First-principles data

cubic Li2PtSb (F-43m, cubic) by MACE-MPA-0 (machine-learned potential) → volume of the unit cell 253.8 Å³, number of atoms in the cell 16
monoclinic AgAlSTe (Cc, monoclinic) by HSE06 → volume of the unit cell (16 atoms) 411.1 Å³
A15 Nb3Ga by PET-OMAD-S (machine-learned potential) → volume of the unit cell 134.4 Å³, number of formula units Z 2
tetragonal Zr4Ti4Si3Ge (I4mm, tetragonal) by PBEsol → volume of the unit cell 414.6 Å³, number of formula units Z 2, volume per atom 17.27 Å³
rhombohedral Cs2Tl2Br3F3 (R3m, rhombohedral) by PET-MAD-S 1.6 (machine-learned potential) → volume of the unit cell (hexagonal axes, Z = 3) 896.9 Å³, volume per atom 29.90 Å³
orthorhombic BaSrAuIn (Amm2, orthorhombic) by r2SCAN → volume of the unit cell 283.6 Å³, number of atoms in the cell 8
monoclinic MgInSi (P2_1/m, monoclinic) by r2SCAN → volume of the unit cell 131.8 Å³, number of atoms in the cell 6
CaHfPt2 (Amm2) by vdW-DF-C09 → volume of the unit cell (Z = 2) 155.0 Å³
zinc-blende CdSe (F-43m) by PBEsol → volume of the unit cell (8 atoms) 225.9 Å³, volume per atom 28.24 Å³
tetragonal CoSb2O6 (P4_2/mnm, tetragonal) by vdW-DF-cx → volume of the unit cell (Z = 2) 205.4 Å³
monoclinic Hf4Sn2N3 (C2/m, monoclinic) by r2SCAN → volume of the unit cell (18 atoms) 280.4 Å³, volume per atom 15.58 Å³
rhombohedral AgTi3Te6 (R-3, rhombohedral) by r2SCAN+rVV10 → volume of the unit cell (hexagonal axes, Z = 3) 797.1 Å³
Sr3WP4 (R3m) by r2SCAN → volume of the unit cell (hexagonal axes, Z = 3) 654.7 Å³, volume per atom 27.28 Å³
orthorhombic TaGe2 (Fddd, orthorhombic) by HSE06 → volume of the unit cell (Z = 8) 387.2 Å³
monoclinic TaW5 (P2/m, monoclinic) by LDA → volume of the unit cell 94.49 Å³, number of formula units Z 1, volume per atom 15.75 Å³
trigonal SnSi3CGe3 (P3m1, trigonal) by r2SCAN → volume of the unit cell 159.2 Å³, number of formula units Z 1, volume per atom 19.90 Å³
cubic Sr2ZrFeO6 (Fm-3m, cubic) by PET-OMat-S (machine-learned potential) → volume of the unit cell 525.2 Å³, number of formula units Z 4
rhombohedral LaYAl2O6 (R32, rhombohedral) by r2SCAN → volume of the unit cell (hexagonal axes, 30 atoms) 316.4 Å³
PuZn2 (Fd-3m) by PBEsol → volume of the unit cell 427.1 Å³, number of formula units Z 8
orthorhombic KIn2F7 (Cmmm, orthorhombic) by r2SCAN → volume of the unit cell 299.8 Å³, number of formula units Z 2, volume per atom 14.99 Å³
tetragonal BaGa3Mg (I4mm, tetragonal) by PET-OMAD-S (machine-learned potential) → volume of the unit cell 233.7 Å³, number of atoms in the cell 10, volume per atom 23.37 Å³
Ra6TeS5 (C2/m) by r2SCAN+rVV10 → volume of the unit cell 899.5 Å³, number of formula units Z 2
monoclinic CoNi5 (P2/m, monoclinic) by HSE06 → volume of the unit cell (Z = 1) 67.07 Å³
orthorhombic Fe2SiO4 (Imm2, orthorhombic) by r2SCAN → volume of the unit cell 274.1 Å³, number of formula units Z 4, volume per atom 9.790 Å³
orthorhombic VNb2C2 (Immm, orthorhombic) by PBEsol → volume of the unit cell (Z = 2) 118.7 Å³
cubic ordered InSb0.25As0.75 (P-43m, cubic) by GFN1-xTB (tight binding) → volume of the unit cell 237.8 Å³, number of atoms in the cell 8, volume per atom 29.73 Å³
Al4P3As (R3m) by OFR2 → volume of the unit cell (hexagonal axes) 502.7 Å³, number of formula units Z 3, volume per atom 20.94 Å³
rhombohedral InGaO3 (R3c, rhombohedral) by MACE-MPA-0 (machine-learned potential) → volume of the unit cell (hexagonal axes) 342.9 Å³, number of atoms in the cell 30
tetragonal Co2Fe (I4/mmm, tetragonal) by PBE → volume of the unit cell 67.14 Å³, number of atoms in the cell 6
Mg6SiSnGe (Imm2) by PBE → volume of the unit cell (18 atoms) 417.4 Å³
orthorhombic Co5SnAs2 (Immm, orthorhombic) by HSE06 (remark: doubtful) → volume of the unit cell 231.8 Å³, number of formula units Z 2
rhombohedral ordered Al2CTe0.5Se0.5 (R3m, rhombohedral) by r2SCAN+D3(BJ) → volume of the unit cell (hexagonal axes, 48 atoms) 851.1 Å³, volume per atom 17.73 Å³